Q: What does PBEsol give for cubic dimagnesium silicide?
A: The volume of the unit cell (Z = 4) is 253.0 Å³.

Task: estimate the r2SCAN result for the potassium lithium germanide KLiGe$_2$ (I$\bar{4}$2d, No. 122).
Answer: cell volume 897.9 Å³ and number of atoms in the cell 32

Task: estimate the r2SCAN result for NaCl (common salt).
Answer: cell volume (8 atoms) 173.7 Å³

Task: estimate the PET-OMat-S (machine-learned potential) result for the scandium gallium aluminum nitride ScGaAlN$_3$ (P3m1, No. 156).
Answer: volume of the conventional unit cell 59.48 Å³ and number of atoms in the cell 6

Task: estimate the r2SCAN result for the magnesium mercury telluride Mg$_2$HgTe$_3$ (I$\bar{4}$m2, No. 119).
Answer: unit cell volume 412.3 Å³ and number of formula units Z 2

Q: What does HSE06 give for the lanthanum cobalt nickel selenide La$_2$CoNiSe$_6$ (R$\bar{3}$, No. 148)?
A: The unit cell volume (hexagonal axes) is 640.5 Å³ and the number of atoms in the cell is 30.

Q: What does PBEsol give for Ni$_3$AuCu$_2$ intermetallic (P6/mmm, No. 191)?
A: The unit cell volume is 82.20 Å³ and the number of atoms in the cell is 6.

Task: estimate the SevenNet-0 (machine-learned potential) result for SiGe (Cm).
Answer: unit cell volume 437.5 Å³ and number of formula units Z 10

Q: What does r2SCAN+rVV10 give for C8H3BrS3 (P21/c)?
A: The cell volume V is 856.8 Å³, the number of atoms in the cell is 60 and the volume per atom is 14.28 Å³.

Task: estimate the MACE-MPA-0 (machine-learned potential) result for Nd2Al2SiGe3 (P3m1).
Answer: conventional cell volume 175.2 Å³ and number of formula units Z 1

Q: What does r2SCAN+U give for the rubidium cobalt protactinium oxide Rb$_3$Co$_2$PaO$_6$ (C2/m, No. 12)?
A: The unit cell volume (24 atoms) is 364.3 Å³ and the volume per atom is 15.18 Å³.

Task: estimate the r2SCAN result for Co$_4$AgRu$_5$ intermetallic (P4/mmm, No. 123) (remark: doubtful).
Answer: unit cell volume 127.8 Å³, number of formula units Z 1 and volume per atom 12.78 Å³

Task: estimate the r2SCAN result for the potassium indium molybdenum oxide K$_5$InMo$_4$O$_{16}$ (C2/c, No. 15).
Answer: unit cell volume (104 atoms) 1696 Å³ and volume per atom 16.31 Å³

Task: estimate the PBEsol result for Sc$_4$SbTe$_4$ (C2/m, No. 12).
Answer: cell volume V (Z = 2) 478.3 Å³

Q: What does r2SCAN give for the sodium tin selenide Na$_4$SnSe$_4$ (P$\bar{4}$2$_1$c, No. 114)?
A: The conventional cell volume is 487.1 Å³, the number of formula units Z is 2 and the volume per atom is 27.06 Å³.

Q: What does PBE give for Mg$_2$SnSiN$_4$ (I$\bar{4}$, No. 82)?
A: The volume of the unit cell is 199.8 Å³ and the number of formula units Z is 2.